[r2SCAN] NiCu [Pnma]: Ni 3d partial density of states at the Fermi level per eV per Ni atom = 1.94, Cu 3d partial density of states at the Fermi level per eV per Cu atom = 0.24